Compound; Space group; System; Method; Remark; Result
orthorhombic NbS8P2; Cmce; -; r²SCAN + spin-orbit coupling; "The undoped crystal's own electrons and holes change the coefficient by 10 μV/K or more up to 10¹⁸ per cm³ at 900 K, and the second set's often at heavier doping and lower temperature too. Those values hang on the gap, and on giving electrons and holes the same relaxation time. r2SCAN usually makes a gap too narrow. HSE06 gives these bands a gap of 2.25 eV; The holes are so heavy that they may hop rather than move in bands, which the calculation assumes"; "undoped electrical conductivity over relaxation time along the a axis at 900 K 0.00013 ×10¹⁸ per Ω m s; intrinsic σ/τ along c at 900 K 0.00023 ×10¹⁸ per Ω m s"
monoclinic La3Si2O8Cl; C2/c; at T = 300 K; DFT-r2SCAN; -; "ω at 50% κ_ph accumulation (100 nm grains) 69 1/cm; ω at 90% κ_ph accumulation (100 nm grains) 459 1/cm"
rhombohedral Cu-Pb compound Cu3Pb; R-3m; -; DFT-r2SCAN; -; "crystallographic density D_x 10.68 g/cm³; avg. NN distance r_NN 2.613 Å; lattice parameter a 5.099 Å; unit cell dimension c 24.73 Å; closest interatomic contact involving lead 2.898 Å"
Ba2In2As3; C2/m; -; r²SCAN+rVV10; -; "average Bader volume of Ba 28.5 Å^3; average Bader volume of In 24.5 Å^3; average Bader volume of As 35.5 Å^3"
monoclinic potassium dititanate; C2/m; -; DD-r²SCANH; -; DD-r2SCANH minimum direct gap minus fundamental gap 0.01 eV
rhombohedral germanium triphosphide; R-3m; -; r²SCAN+rVV10; -; formation energy from the elements 0.01 eV/atom
cubic ZrRhSb (zirconium rhodium antimonide); F-43m; -; DFT-r2SCAN; -; "modulus of rigidity (G) 69 GPa; Young's modulus E 180 GPa"
Ag2CdI4; I-42m; -; r²SCAN+rVV10; -; "F_vib including zero-point energy at 50 K 11 meV/atom; F_vib including zero-point energy at 100 K 0.0 meV/atom; F_vib including zero-point energy at 200 K -39 meV/atom; F_vib including zero-point energy at 298 K -90 meV/atom; F_vib including zero-point energy at 600 K -290 meV/atom; F_vib including zero-point energy at 1000 K -616 meV/atom"
amorphous ZrO2/Pt3Si interface; -; -; DFT-r2SCAN; a learned potential made the glass; "vacuum work function of the separated metal slab 5.17 eV; unrelaxed work of adhesion 1.46 J m⁻²"
HfS2; Fd-3m; holes; HSE06 + spin-orbit coupling; -; "peak thermoelectric power factor per relaxation time at room temperature 8.2 ×10¹⁰ W/(m K² s); peak thermoelectric power factor per relaxation time at 600 K 29 ×10¹⁰ W/(m K² s); peak thermoelectric power factor per relaxation time at 900 K 51 ×10¹⁰ W/(m K² s)"
tetragonal thorium nitride iodide; P4/nmm; Nb atom occupying a Th lattice site, defect formation energy minimized over growth conditions; r²SCAN+rVV10 with HSE06 band edges; -; "formation energy at the VBM for charge state +1 -0.04 eV; formation energy at the VBM for charge state 0 1.77 eV; formation energy at the VBM for charge state -1 5.04 eV; formation energy at the VBM for charge state -2 8.77 eV; formation energy at the VBM for charge state -3 13.07 eV"
trigonal Y-Ag-Ga compound Y3Ag2Ga; P-3m1; -; DFT-r2SCAN; -; "per-atom electron population of the occupied Y(4d) states 2.1; E_F-referenced center of mass of the occupied Y 4d partial DOS -2.09 eV; per-atom electron population of the occupied Ag(4d) states 9.7; E_F-referenced center of mass of the occupied Ag 4d partial DOS -5.33 eV; per-atom electron population of the occupied Ga(4s) states 1.2; E_F-referenced center of mass of the occupied Ga 4s partial DOS -6.37 eV"
tetragonal ScCuOTe; P4/nmm; at T = 300 K; DFT-r2SCAN; -; "κ_ph 2.0 W/(m K); κ_L (isotopically pure) 2.0 W/(m K); lattice thermal conductivity κ_L for 100 nm grains 1.9 W/(m K); thermal diffusivity α (lattice only) 0.92 mm²/s; volumetric heat capacity at constant volume 2.20 MJ/(m³ K); heat-capacity-weighted mean anharmonic linewidth relative to frequency (%) 7.5"
K2S(110) covered by SrSiO3(11-1); -; -; r²SCAN+rVV10; -; "work per unit area to separate the interface into two free surfaces 0.698 J m⁻²; shortest interfacial contact distance 2.49 Å; dipole-induced potential shift at the interface 0.968 eV"
MoO2-type technetium dioxide; -; -; r²SCAN shifted to the HSE06 gap; -; "RI (long-wavelength limit) 3.23; optical permittivity ε_opt 10.5; n at 589 nm 3.92; Δn (long-wavelength limit) 0.249; birefringence at 589 nm 0.336; direct optical absorption onset E_onset at 1 μm⁻¹ 1.83 eV"
hexagonal Ca-Ag-Al compound CaAgAl; P-62m; -; DFT-r2SCAN; -; "average Bader volume of Ca 14.5 Å^3; average Bader volume of Ag 31.4 Å^3; average Bader volume of Al 20.6 Å^3"